DFT results

## AuGeTe in P-3m1, No. 164
r2SCAN+D4 results
magnetic moment per formula unit: 0.00 μB

## BaSnH in P21/m, No. 11
r2SCAN results
M_tot per f.u.: 0.00 μ_B

## KNbO3 in P21/c, No. 14
PBEsol results
total magnetic moment per formula unit: 0.00 μB

## K3FeO4 in I4/mmm
SCAN+rVV10 results
remark: another spin order may be lower
magnetic moment per formula unit: 5.00 μB

## MnFe2PdCo2 in P4mm, No. 99
r2SCAN results
remark: another spin order may be lower
total spin moment per formula unit: 13.99 μB

## FeRuRhGe in F-43m, No. 216
r2SCAN results
net moment per formula unit: 4.63 μB

## Ni2ReSn in Fm-3m, No. 225
PBEsol results
remark: another spin order may be lower
total magnetic moment per formula unit: 1.23 μB

## Sr3Tc2O7 in I4/mmm, No. 139
r2SCAN results
M_tot per f.u.: 0.00 μ_B

## MgZn2-type ScOs2
revPBE+D3 results
magnetic moment: 0.00 μB/formula unit

## Sr6RhSb2 in P-62m
r2SCAN+rVV10 results
total spin moment per formula unit: 0.00 μB

## C14H8MnN8 in C2/c
r2SCAN+rVV10 results
total spin moment: 0.00 μB/formula unit

## Mn3Si in I4/mmm, No. 139
r2SCANh results
magnetic moment: 3.0 μB per formula unit

## Zn2SnS4 in Imma
r2SCAN+rVV10 results
total spin moment: 0.00 μB/formula unit

## Ca4Mn4Si3C in P4mm, No. 99
r2SCAN results
total magnetic moment per formula unit: 0.00 μB

## SrEuMgWO6 in F-43m, No. 216
r2SCAN results
magnetic moment: 7.0 μB/formula unit

## AuNi3 in R-3m, No. 166
PBEsol results
remark: another spin order may be lower
total spin moment: 1.79 μB/formula unit

## Au2UTe6 in I4/mmm, No. 139
r2SCAN+rVV10 results
remark: the magnetic order is undecided
net moment: 2.5 μB/formula unit

## Na2CaMg in P4mm, No. 99
r2SCAN results
magnetic moment per formula unit: 0.00 μB

## ilmenite-type LiNbO3 in R-3
r2SCAN results
M_tot per f.u.: 0.00 μ_B

## LaZnPO in R-3m, No. 166
HSE06 results
magnetic moment per formula unit: 0.00 μB

## CaHg3Te4 in P-43m
r2SCAN+rVV10 results
total spin moment per formula unit: 0.00 μB

## Dy2ScInO in P4/mmm, No. 123
HSEsol results
remark: another spin order may be lower
net moment per formula unit: 10.84 μB

## Li4Ni3Fe(PO4)4 in Pm, No. 6
r2SCAN+U results
magnetic moment: 2.00 μB per formula unit

## Ca4SiO2 in P4mm, No. 99
r2SCAN results
remark: the magnetic order is undecided
magnetic moment: 0.15 μB/formula unit